First-principles data

We ran DFT (r2SCAN) on Rb2CuCr4O14·2H2O (P-1, #2) and found that its energy above hull is 2 meV/atom, its cohesive energy is 4.38 eV/atom and its density is 3.07 g/cm³.
When CoSi (100) (P213) covered by ScAl3 (100) (Pm-3m) is calculated with r2SCAN+rVV10, the work of separation is 2.90 J/m², the shortest distance across is 2.27 Å and the contact potential is -0.33 eV.
We ran vdW-DF-cx on defect chalcopyrite HgIn2Te4 (I-4) and found that its energy of formation is -0.22 eV per atom.
We ran DFT (r2SCAN) on AgCr2O8Y (I-4m2, #119) and found that its bulk modulus is 98 GPa.